Q: What does r2SCAN give for Sc2Mn2Fe15 in R-3m?
A: The energy above hull is 86 meV/atom, the cohesive energy is 4.41 eV/atom, the states at Fermi level is 0.69 per eV per atom, the unenhanced Sommerfeld coefficient is 30.8 mJ/(mol K²) and the density is 6.74 g/cm³.

Q: What does r2SCAN give for Zn<sub>4</sub>Ir<sub>4</sub>La<sub>3</sub> in Immm?
A: The energy above hull is 62 meV/atom, the cohesive energy is 4.78 eV/atom, the states at Fermi level is 0.38 per eV per atom, the unenhanced Sommerfeld coefficient is 9.8 mJ/(mol K²), the density is 11.08 g/cm³ and the formation energy with spin-orbit coupling is -0.565 eV/atom.

Task: estimate the r2SCAN result for Sc2Pt2Ag in P4/mbm.
Answer: energy above hull 54 meV/atom, cohesive energy 5.46 eV/atom, states at Fermi level 0.64 per eV per atom, unenhanced Sommerfeld coefficient 7.60 mJ/(mol K²), density 10.55 g/cm³ and formation energy with spin-orbit coupling -0.979 eV/atom

Task: estimate the r2SCAN result for Hf3Zr3Co4 in Amm2.
Answer: energy above hull 168 meV/atom, cohesive energy 5.65 eV/atom, states at Fermi level 0.90 per eV per atom, unenhanced Sommerfeld coefficient 21.3 mJ/(mol K²), density 9.97 g/cm³ and formation energy with spin-orbit coupling -0.149 eV/atom

Q: What does r2SCAN+rVV10 give for IrCs<sub>4</sub>H<sub>6</sub> in R-3c?
A: The energy above hull is 60 meV/atom, the cohesive energy is 2.61 eV/atom, the states at Fermi level is 0.20 per eV per atom, the unenhanced Sommerfeld coefficient is 5.1 mJ/(mol K²), the density is 4.01 g/cm³ and the formation energy with spin-orbit coupling is -0.361 eV/atom.

Task: estimate the r2SCAN result for InAu<sub>2</sub>Ge in R-3m.
Answer: energy above hull 111 meV/atom, cohesive energy 3.31 eV/atom, states at Fermi level 0.40 per eV per atom, unenhanced Sommerfeld coefficient 3.72 mJ/(mol K²), density 11.52 g/cm³ and formation energy with spin-orbit coupling -0.030 eV/atom

Task: estimate the r2SCAN result for AuZr4N3 in P6_3/mmc.
Answer: energy above hull 74 meV/atom, cohesive energy 6.63 eV/atom, states at Fermi level 0.38 per eV per atom, unenhanced Sommerfeld coefficient 7.12 mJ/(mol K²), density 8.80 g/cm³ and formation energy with spin-orbit coupling -1.571 eV/atom

Q: What does r2SCAN give for PdBaSi<sub>2</sub> in Cmcm?
A: The energy above hull is 106 meV/atom, the cohesive energy is 4.41 eV/atom, the states at Fermi level is 0.55 per eV per atom, the unenhanced Sommerfeld coefficient is 5.20 mJ/(mol K²) and the density is 5.63 g/cm³.

Task: estimate the r2SCAN result for Ti6CuTe2 in P-62m.
Answer: energy above hull 27 meV/atom, cohesive energy 4.47 eV/atom, states at Fermi level 0.52 per eV per atom, unenhanced Sommerfeld coefficient 10.98 mJ/(mol K²), density 6.35 g/cm³ and formation energy with spin-orbit coupling -0.401 eV/atom

Task: estimate the r2SCAN result for CrFe2GaN in C2/m.
Answer: energy above hull 257 meV/atom, cohesive energy 4.25 eV/atom, states at Fermi level 0.41 per eV per atom, unenhanced Sommerfeld coefficient 4.80 mJ/(mol K²) and density 7.08 g/cm³

Q: What does r2SCAN give for In<sub>7</sub>MgBa<sub>2</sub> in P-4m2?
A: The energy above hull is 2 meV/atom, the cohesive energy is 2.76 eV/atom, the states at Fermi level is 0.27 per eV per atom, the unenhanced Sommerfeld coefficient is 6.3 mJ/(mol K²) and the density is 6.15 g/cm³.

Task: estimate the r2SCAN result for SnInCoLa<sub>2</sub> in P4/mmm.
Answer: energy above hull 160 meV/atom, cohesive energy 4.15 eV/atom, states at Fermi level 0.58 per eV per atom, unenhanced Sommerfeld coefficient 6.90 mJ/(mol K²), density 7.02 g/cm³ and formation energy with spin-orbit coupling -0.504 eV/atom

Task: estimate the r2SCAN result for ZnPdCoSc in F-43m.
Answer: energy above hull 99 meV/atom, cohesive energy 4.04 eV/atom, states at Fermi level 0.35 per eV per atom, unenhanced Sommerfeld coefficient 3.28 mJ/(mol K²) and density 7.75 g/cm³

Q: What does r2SCAN give for Ga<sub>21</sub>Ni<sub>10</sub>Tb<sub>4</sub> in C2/m?
A: The energy above hull is 13 meV/atom, the states at Fermi level is 0.28 per eV per atom, the unenhanced Sommerfeld coefficient is 23.5 mJ/(mol K²) and the density is 8.43 g/cm³.

Task: estimate the r2SCAN result for SnEu<sub>2</sub>O<sub>4</sub> in Pbam.
Answer: energy above hull 122 meV/atom, cohesive energy 5.32 eV/atom, states at Fermi level 0.53 per eV per atom, unenhanced Sommerfeld coefficient 8.82 mJ/(mol K²), density 7.94 g/cm³ and formation energy with spin-orbit coupling -2.612 eV/atom

Q: What does r2SCAN give for Rh<sub>5</sub>Sc<sub>2</sub>B<sub>2</sub>P in P4/mbm?
A: The energy above hull is 2 meV/atom, the cohesive energy is 6.01 eV/atom, the states at Fermi level is 0.26 per eV per atom, the unenhanced Sommerfeld coefficient is 6.0 mJ/(mol K²) and the density is 8.46 g/cm³.

Task: estimate the r2SCAN result for Rh<sub>5</sub>Ti<sub>3</sub> in Cmmm.
Answer: energy above hull 17 meV/atom, cohesive energy 5.98 eV/atom, states at Fermi level 0.50 per eV per atom, unenhanced Sommerfeld coefficient 9.52 mJ/(mol K²) and density 9.51 g/cm³

Q: What does r2SCAN give for Au3AlBi2 in Pm?
A: The energy above hull is 86 meV/atom, the cohesive energy is 3.15 eV/atom, the states at Fermi level is 0.35 per eV per atom, the unenhanced Sommerfeld coefficient is 4.92 mJ/(mol K²), the density is 12.99 g/cm³ and the formation energy with spin-orbit coupling is -0.065 eV/atom.

Task: estimate the r2SCAN result for TiHfP in P-62m.
Answer: energy above hull 35 meV/atom, cohesive energy 5.99 eV/atom, states at Fermi level 0.71 per eV per atom, unenhanced Sommerfeld coefficient 5.04 mJ/(mol K²), density 8.91 g/cm³ and formation energy with spin-orbit coupling -1.178 eV/atom

Task: estimate the r2SCAN result for YAgZn2 in Cmcm.
Answer: energy above hull 47 meV/atom, cohesive energy 2.81 eV/atom, states at Fermi level 0.66 per eV per atom, unenhanced Sommerfeld coefficient 6.20 mJ/(mol K²) and density 7.17 g/cm³

Q: What does r2SCAN give for CuCa<sub>5</sub> in Pmma?
A: The energy above hull is 49 meV/atom, the cohesive energy is 2.38 eV/atom, the states at Fermi level is 0.80 per eV per atom, the unenhanced Sommerfeld coefficient is 11.34 mJ/(mol K²) and the density is 2.02 g/cm³.

Q: What does r2SCAN give for Pt<sub>9</sub>Si<sub>2</sub>Sb in P4/mmm?
A: The energy above hull is 262 meV/atom, the cohesive energy is 5.48 eV/atom, the states at Fermi level is 0.49 per eV per atom, the unenhanced Sommerfeld coefficient is 13.9 mJ/(mol K²), the density is 17.48 g/cm³ and the formation energy with spin-orbit coupling is -0.202 eV/atom.

Task: estimate the r2SCAN result for In<sub>3</sub>Mo<sub>2</sub>Sc<sub>4</sub>C<sub>3</sub> in C2/c.
Answer: energy above hull 0.0 meV/atom, cohesive energy 5.37 eV/atom, states at Fermi level 0.34 per eV per atom, unenhanced Sommerfeld coefficient 9.6 mJ/(mol K²) and density 6.25 g/cm³

Task: estimate the r2SCAN result for SrMgIrGe2 in I-4m2.
Answer: energy above hull 103 meV/atom, cohesive energy 4.20 eV/atom, states at Fermi level 0.62 per eV per atom, unenhanced Sommerfeld coefficient 7.35 mJ/(mol K²), density 7.39 g/cm³ and formation energy with spin-orbit coupling -0.517 eV/atom

Task: estimate the r2SCAN result for Mg2NiGa6 in C2/m.
Answer: energy above hull 91 meV/atom, cohesive energy 2.92 eV/atom, states at Fermi level 0.32 per eV per atom, unenhanced Sommerfeld coefficient 6.84 mJ/(mol K²) and density 5.77 g/cm³

Task: estimate the r2SCAN result for RhMg<sub>2</sub>Ge in R3m.
Answer: energy above hull 84 meV/atom, cohesive energy 3.62 eV/atom, states at Fermi level 0.26 per eV per atom, unenhanced Sommerfeld coefficient 2.44 mJ/(mol K²) and density 5.25 g/cm³

Q: What does r2SCAN give for Ni<sub>13</sub>Lu<sub>4</sub>C<sub>4</sub> in Cmmm?
A: The energy above hull is 0.0 meV/atom, the cohesive energy is 5.50 eV/atom, the states at Fermi level is 0.47 per eV per atom, the unenhanced Sommerfeld coefficient is 23.1 mJ/(mol K²) and the density is 9.69 g/cm³.

Q: What does r2SCAN+rVV10 give for Ir<sub>2</sub>La<sub>6</sub>AsSe<sub>3</sub> in C2/m?
A: The energy above hull is 19 meV/atom, the cohesive energy is 6.01 eV/atom, the states at Fermi level is 0.40 per eV per atom, the unenhanced Sommerfeld coefficient is 11.4 mJ/(mol K²), the density is 7.53 g/cm³ and the formation energy with spin-orbit coupling is -1.680 eV/atom.

Q: What does r2SCAN give for Zn<sub>2</sub>CuCa<sub>8</sub> in C2/m?
A: The energy above hull is 53 meV/atom, the cohesive energy is 2.20 eV/atom, the states at Fermi level is 0.80 per eV per atom, the unenhanced Sommerfeld coefficient is 20.7 mJ/(mol K²) and the density is 2.47 g/cm³.

Task: estimate the r2SCAN result for GaNi<sub>2</sub>Sc<sub>2</sub> in Cmmm.
Answer: energy above hull 51 meV/atom, cohesive energy 4.60 eV/atom, states at Fermi level 0.56 per eV per atom, unenhanced Sommerfeld coefficient 6.55 mJ/(mol K²) and density 5.74 g/cm³

Q: What does r2SCAN give for Ca7MgZn2 in I4/mmm?
A: The energy above hull is 84 meV/atom, the cohesive energy is 1.96 eV/atom, the states at Fermi level is 0.72 per eV per atom, the unenhanced Sommerfeld coefficient is 17.1 mJ/(mol K²) and the density is 2.12 g/cm³.

Task: estimate the r2SCAN result for InTi<sub>4</sub>C<sub>2</sub> in R-3m.
Answer: energy above hull 43 meV/atom, cohesive energy 5.93 eV/atom, states at Fermi level 0.49 per eV per atom, unenhanced Sommerfeld coefficient 8.19 mJ/(mol K²) and density 5.50 g/cm³